compound  space group  theory  result
IrRhPt10  I4/mmm  r2SCAN+D3(BJ)-ATM+SOC  unit cell volume 359.8 Å³; number of atoms in the cell 24
Ca2GeO4  Pbam  PBEsol  cell volume (14 atoms) 164.0 Å³; volume per atom 11.71 Å³
Ge1 O4 Si1  P$\bar{3}$m1, #164  PBEsol  conventional cell volume (12 atoms) 226.7 Å³
cesium rubidium magnesium hydride (CsRb$_{2}$Mg$_{3}$H$_{9}$)  R3m, #160  r2SCAN  cell volume V (hexagonal axes, Z = 3) 704.3 Å³
HfSn2O6  P-31m  PBEsol  volume of the unit cell (9 atoms) 108.9 Å³; volume per atom 12.09 Å³
S1 Se1 W1  R3m, #160  SevenNet-0+D3(BJ) (machine-learned potential)  cell volume (hexagonal axes, 9 atoms) 166.1 Å³
Cd5 S1 Se4  I$\bar{4}$, #82  r2SCAN  unit cell volume 562.2 Å³; number of formula units Z 2
intermetallic WRu$_{2}$Co  P$\bar{6}$m2, #187  MACE-MPA-0 (machine-learned potential)  volume of the conventional unit cell 55.07 Å³; number of formula units Z 1